DFT results

Formula; Space group; Theory; Total magnetic moment [μB/formula unit]
berndtite (stannic sulfide); P3̄m1; r2SCAN+rVV10; 0.00
rhombohedral Ca₉HPt₆; R3̄; r2SCAN meta-GGA; 0.00
Nd2PtO4; Fmmm; DFT (PBEsol); 0.00
rhombohedral palladium(III) chloride; R3̄c; r2SCAN+rVV10; 0.00